First-principles data

r2SCAN+rVV10 predicts that CdTl6I2Br6 [Fm-3m] has an electron effective mass m* of 0.58 m₀. r2SCAN gives Li2Rb2SiO4 [P-1] an electron effective mass m* of 0.47 m₀.